Simulation summary

When Ga1 Mn1 Mo1 (space group I4mm) is calculated with r2SCAN, the field gradient Vzz (Mo) is -2.91 ×10²¹ V/m², the field gradient's asymmetry (Mo) is 0.00, the quadrupole coupling size (Mo) is 1.55 MHz, the highest NQR line (Mo) is 0.465 MHz, the field gradient Vzz (Mn) is -0.84 ×10²¹ V/m² and the field gradient's asymmetry (Mn) is 0.00.
When MgRh3Zn4 (space group P4/mmm) is calculated with r2SCAN, the field gradient Vzz (Mg) is 0.25 ×10²¹ V/m², the field gradient's asymmetry (Mg) is 0.00, the quadrupole coupling size (Mg) is 1.19 MHz, the highest NQR line (Mg) is 0.357 MHz, the field gradient Vzz (Zn) is -2.45 ×10²¹ V/m² and the field gradient's asymmetry (Zn) is 0.82.
When Nb1 O12 P3 Ta1 (space group R3c) is calculated with r2SCAN, the field gradient Vzz (Ta) is 1.60 ×10²¹ V/m², the field gradient's asymmetry (Ta) is 0.00, the quadrupole coupling size (Ta) is 122 MHz, the highest NQR line (Ta) is 26.2 MHz, the field gradient Vzz (Nb) is -12.8 ×10²¹ V/m² and the field gradient's asymmetry (Nb) is 0.00.
When FeNi5Al2 (space group Pbam) is calculated with r2SCAN, the field gradient Vzz (Fe) is -1.92 ×10²¹ V/m², the field gradient's asymmetry (Fe) is 0.44, the field gradient Vzz (Al) is -0.27 ×10²¹ V/m², the field gradient's asymmetry (Al) is 0.31, the quadrupole coupling size (Al) is 0.973 MHz and the highest NQR line (Al) is 0.286 MHz.
When La2FePdSi4 (space group Amm2) is calculated with r2SCAN, the field gradient Vzz (Fe) is 2.21 ×10²¹ V/m², the field gradient's asymmetry (Fe) is 0.81, the field gradient Vzz (Pd) is 1.24 ×10²¹ V/m², the field gradient's asymmetry (Pd) is 0.04, the quadrupole coupling size (Pd) is 19.8 MHz and the highest NQR line (Pd) is 5.94 MHz.
We ran r2SCAN on B2 Co5 Mg2 Si1 (space group P4/mbm) and found that its field gradient Vzz (B) is 0.10 ×10²¹ V/m², its field gradient's asymmetry (B) is 0.02, its quadrupole coupling size (B) is 0.094 MHz and its highest NQR line (B) is 0.047 MHz.
We ran r2SCAN on Li2Cu(AsO4)(CO3) (space group P21/m) and found that its field gradient Vzz (Li) is -0.161 ×10²¹ V/m², its field gradient's asymmetry (Li) is 0.80, its quadrupole coupling size (Li) is 0.156 MHz, its highest NQR line (Li) is 0.086 MHz, its field gradient Vzz (Cu) is -19.2 ×10²¹ V/m² and its field gradient's asymmetry (Cu) is 0.35.
When Ag6SeF5 (space group C2/m) is calculated with r2SCAN, the field gradient Vzz (Se) is -8.35 ×10²¹ V/m² and the field gradient's asymmetry (Se) is 0.91.
We ran r2SCAN on Co1 K1 Os1 P2 (space group I-4m2) and found that its field gradient Vzz (K) is -1.39 ×10²¹ V/m², its field gradient's asymmetry (K) is 0.00, its quadrupole coupling size (K) is 2.03 MHz, its highest NQR line (K) is 1.02 MHz and its field gradient's asymmetry (Co) is 0.00.
When Br1 Cl4 K5 (space group C2/m) is calculated with r²SCAN+rVV10, the field gradient Vzz (Br) is 0.96 ×10²¹ V/m², the field gradient's asymmetry (Br) is 0.80, the quadrupole coupling size (Br) is 7.16 MHz and the highest NQR line (Br) is 3.94 MHz.
We ran r²SCAN+rVV10 on C$_{12}$H$_{11}$Br$_{2}$CuN$_{3}$ (space group P2$_{1}$) and found that its field gradient Vzz (Cu) is -8.37 ×10²¹ V/m², its field gradient's asymmetry (Cu) is 0.18, its quadrupole coupling size (Cu) is 44.5 MHz and its highest NQR line (Cu) is 22.4 MHz.
When Ag3 Pd12 Rh1 (space group P4/mmm) is calculated with r2SCAN, the field gradient Vzz (Rh) is -1.38 ×10²¹ V/m² and the field gradient's asymmetry (Rh) is 0.00.